La-Rh compound LaRh3 in R-3m by DFT (r2SCAN) → vibrational contribution to the entropy at 50 K 22.8 J/(mol K), vibrational contribution to the entropy at 100 K 63.6 J/(mol K), vibrational contribution to the entropy at 200 K 122.0 J/(mol K), vibrational contribution to the entropy at 298 K 160.0 J/(mol K), vibrational contribution to the entropy at 600 K 228.4 J/(mol K), vibrational contribution to the entropy at 1000 K 278.8 J/(mol K)
Ba1 Ni2 O8 P2 in R-3 by r2SCAN+U → vibrational contribution to the entropy at 50 K 16 J/(mol K), vibrational contribution to the entropy at 100 K 57 J/(mol K), vibrational contribution to the entropy at 200 K 148 J/(mol K), vibrational contribution to the entropy at 298 K 226 J/(mol K), vibrational contribution to the entropy at 600 K 406 J/(mol K), vibrational contribution to the entropy at 1000 K 558 J/(mol K)
Sr-In compound Sr11In7 in Fm-3m by DFT (r2SCAN) → vibrational contribution to the entropy at 50 K 198 J/(mol K), vibrational contribution to the entropy at 100 K 443 J/(mol K), vibrational contribution to the entropy at 200 K 734 J/(mol K), vibrational contribution to the entropy at 298 K 909 J/(mol K), vibrational contribution to the entropy at 600 K 1220 J/(mol K), vibrational contribution to the entropy at 1000 K 1451 J/(mol K)
Li4UO5 (lithium uranium oxide) in I4/m by DFT (r2SCAN) → vibrational contribution to the entropy at 50 K 9 J/(mol K), vibrational contribution to the entropy at 100 K 40 J/(mol K), vibrational contribution to the entropy at 200 K 121 J/(mol K), vibrational contribution to the entropy at 298 K 192 J/(mol K), vibrational contribution to the entropy at 600 K 345 J/(mol K), vibrational contribution to the entropy at 1000 K 467 J/(mol K)
ZrV2O7 (zirconium vanadium oxide) in Pa-3 by DFT (r2SCAN) → vibrational contribution to the entropy at 50 K 26 J/(mol K), vibrational contribution to the entropy at 100 K 68 J/(mol K), vibrational contribution to the entropy at 200 K 151 J/(mol K), vibrational contribution to the entropy at 298 K 218 J/(mol K), vibrational contribution to the entropy at 600 K 363 J/(mol K), vibrational contribution to the entropy at 1000 K 483 J/(mol K)
InSnTe3 (indium tin telluride) in C2/m by r2SCAN+rVV10 → vibrational contribution to the entropy at 50 K 56.5 J/(mol K), vibrational contribution to the entropy at 100 K 120.5 J/(mol K), vibrational contribution to the entropy at 200 K 200.0 J/(mol K), vibrational contribution to the entropy at 298 K 248.5 J/(mol K), vibrational contribution to the entropy at 600 K 334.5 J/(mol K), vibrational contribution to the entropy at 1000 K 398.5 J/(mol K)
Ba3 O5 Si1 in I4/mcm by DFT (r2SCAN) → vibrational contribution to the entropy at 50 K 30.6 J/(mol K), vibrational contribution to the entropy at 100 K 88.2 J/(mol K), vibrational contribution to the entropy at 200 K 180.9 J/(mol K), vibrational contribution to the entropy at 298 K 248.4 J/(mol K), vibrational contribution to the entropy at 600 K 385.2 J/(mol K), vibrational contribution to the entropy at 1000 K 495.0 J/(mol K)
NiMnF6 (nickel manganese fluoride) in R-3 by r2SCAN+U → vibrational contribution to the entropy at 50 K 8.8 J/(mol K), vibrational contribution to the entropy at 100 K 37.6 J/(mol K), vibrational contribution to the entropy at 200 K 105.6 J/(mol K), vibrational contribution to the entropy at 298 K 163.2 J/(mol K), vibrational contribution to the entropy at 600 K 286.4 J/(mol K), vibrational contribution to the entropy at 1000 K 384.0 J/(mol K)
B2 Mg1 O6 Sr2 in C2/m by DFT (r2SCAN) → vibrational contribution to the entropy at 50 K 10 J/(mol K), vibrational contribution to the entropy at 100 K 46 J/(mol K), vibrational contribution to the entropy at 200 K 125 J/(mol K), vibrational contribution to the entropy at 298 K 192 J/(mol K), vibrational contribution to the entropy at 600 K 341 J/(mol K), vibrational contribution to the entropy at 1000 K 469 J/(mol K)
Ce2 O4 Si1 Te1 in Pbcm by r2SCAN+U → vibrational contribution to the entropy at 50 K 20.8 J/(mol K), vibrational contribution to the entropy at 100 K 63.2 J/(mol K), vibrational contribution to the entropy at 200 K 138.4 J/(mol K), vibrational contribution to the entropy at 298 K 195.2 J/(mol K), vibrational contribution to the entropy at 600 K 315.2 J/(mol K), vibrational contribution to the entropy at 1000 K 411.2 J/(mol K)
MnPtSe4 (manganese platinum selenide) in C2/m by r2SCAN+rVV10 → vibrational contribution to the entropy at 50 K 23.4 J/(mol K), vibrational contribution to the entropy at 100 K 71.4 J/(mol K), vibrational contribution to the entropy at 200 K 152.4 J/(mol K), vibrational contribution to the entropy at 298 K 207.0 J/(mol K), vibrational contribution to the entropy at 600 K 308.4 J/(mol K), vibrational contribution to the entropy at 1000 K 384.0 J/(mol K)
B3 Ca1 Cr1 O7 in Cmme by r2SCAN+U → vibrational contribution to the entropy at 50 K 4 J/(mol K), vibrational contribution to the entropy at 100 K 22 J/(mol K), vibrational contribution to the entropy at 200 K 73 J/(mol K), vibrational contribution to the entropy at 298 K 130 J/(mol K), vibrational contribution to the entropy at 600 K 277 J/(mol K), vibrational contribution to the entropy at 1000 K 413 J/(mol K)
ScGa7N8 (scandium gallium nitride) in Cm by DFT (r2SCAN) → vibrational contribution to the entropy at 50 K 10 J/(mol K), vibrational contribution to the entropy at 100 K 54 J/(mol K), vibrational contribution to the entropy at 200 K 162 J/(mol K), vibrational contribution to the entropy at 298 K 261 J/(mol K), vibrational contribution to the entropy at 600 K 491 J/(mol K), vibrational contribution to the entropy at 1000 K 682 J/(mol K)
Cu2AlCrO4 in P-3m1 by r2SCAN+U → vibrational contribution to the entropy at 50 K 9.6 J/(mol K), vibrational contribution to the entropy at 100 K 34.4 J/(mol K), vibrational contribution to the entropy at 200 K 89.6 J/(mol K), vibrational contribution to the entropy at 298 K 140.0 J/(mol K), vibrational contribution to the entropy at 600 K 256.0 J/(mol K), vibrational contribution to the entropy at 1000 K 352.8 J/(mol K)
Al2 Ba1 O7 Sb2 in R32 by DFT (r2SCAN) → vibrational contribution to the entropy at 50 K 35 J/(mol K), vibrational contribution to the entropy at 100 K 92 J/(mol K), vibrational contribution to the entropy at 200 K 192 J/(mol K), vibrational contribution to the entropy at 298 K 271 J/(mol K), vibrational contribution to the entropy at 600 K 446 J/(mol K), vibrational contribution to the entropy at 1000 K 590 J/(mol K)
Bi2 O1 Se2 in P4/nmm by r2SCAN+rVV10 → vibrational contribution to the entropy at 50 K 38.0 J/(mol K), vibrational contribution to the entropy at 100 K 88.0 J/(mol K), vibrational contribution to the entropy at 200 K 158.0 J/(mol K), vibrational contribution to the entropy at 298 K 203.5 J/(mol K), vibrational contribution to the entropy at 600 K 288.0 J/(mol K), vibrational contribution to the entropy at 1000 K 351.0 J/(mol K)
Rb2CuCl4 (rubidium copper chloride) in Cmce by r2SCAN+rVV10 → vibrational contribution to the entropy at 50 K 47.6 J/(mol K), vibrational contribution to the entropy at 100 K 120.4 J/(mol K), vibrational contribution to the entropy at 200 K 222.6 J/(mol K), vibrational contribution to the entropy at 298 K 287.7 J/(mol K), vibrational contribution to the entropy at 600 K 407.4 J/(mol K), vibrational contribution to the entropy at 1000 K 496.3 J/(mol K)
Cu2MnGaS4 in I-42m by DFT (r2SCAN) → vibrational contribution to the entropy at 50 K 26.4 J/(mol K), vibrational contribution to the entropy at 100 K 78.4 J/(mol K), vibrational contribution to the entropy at 200 K 171.2 J/(mol K), vibrational contribution to the entropy at 298 K 240.0 J/(mol K), vibrational contribution to the entropy at 600 K 372.0 J/(mol K), vibrational contribution to the entropy at 1000 K 472.8 J/(mol K)
Mg2 S1 Se2 Zn1 in Cmc2_1 by DFT (r2SCAN) → vibrational contribution to the entropy at 50 K 21.6 J/(mol K), vibrational contribution to the entropy at 100 K 63.0 J/(mol K), vibrational contribution to the entropy at 200 K 136.2 J/(mol K), vibrational contribution to the entropy at 298 K 188.4 J/(mol K), vibrational contribution to the entropy at 600 K 288.0 J/(mol K), vibrational contribution to the entropy at 1000 K 363.6 J/(mol K)
Ni1 O10 P2 V2 in P2_1/c by r2SCAN+U → vibrational contribution to the entropy at 50 K 9 J/(mol K), vibrational contribution to the entropy at 100 K 46 J/(mol K), vibrational contribution to the entropy at 200 K 141 J/(mol K), vibrational contribution to the entropy at 298 K 228 J/(mol K), vibrational contribution to the entropy at 600 K 430 J/(mol K), vibrational contribution to the entropy at 1000 K 604 J/(mol K)
MnCoRhGe in F-43m by DFT (r2SCAN) → vibrational contribution to the entropy at 50 K 6.4 J/(mol K), vibrational contribution to the entropy at 100 K 31.2 J/(mol K), vibrational contribution to the entropy at 200 K 81.2 J/(mol K), vibrational contribution to the entropy at 298 K 116.8 J/(mol K), vibrational contribution to the entropy at 600 K 183.6 J/(mol K), vibrational contribution to the entropy at 1000 K 234.0 J/(mol K)
Ba6 O1 P3 in Cmc2_1 by r2SCAN+rVV10 → vibrational contribution to the entropy at 50 K 82 J/(mol K), vibrational contribution to the entropy at 100 K 189 J/(mol K), vibrational contribution to the entropy at 200 K 335 J/(mol K), vibrational contribution to the entropy at 298 K 429 J/(mol K), vibrational contribution to the entropy at 600 K 600 J/(mol K), vibrational contribution to the entropy at 1000 K 726 J/(mol K)
manganese cordierite Mn2Al4Si5O18 by r2SCAN+U → vibrational contribution to the entropy at 50 K 23 J/(mol K), vibrational contribution to the entropy at 100 K 99 J/(mol K), vibrational contribution to the entropy at 200 K 276 J/(mol K), vibrational contribution to the entropy at 298 K 438 J/(mol K), vibrational contribution to the entropy at 600 K 821 J/(mol K), vibrational contribution to the entropy at 1000 K 1157 J/(mol K)
As2 Cu1 Ga3 Te2 in P-4m2 by r2SCAN+rVV10 → vibrational contribution to the entropy at 50 K 38.4 J/(mol K), vibrational contribution to the entropy at 100 K 105.6 J/(mol K), vibrational contribution to the entropy at 200 K 213.6 J/(mol K), vibrational contribution to the entropy at 298 K 287.2 J/(mol K), vibrational contribution to the entropy at 600 K 422.4 J/(mol K), vibrational contribution to the entropy at 1000 K 523.2 J/(mol K)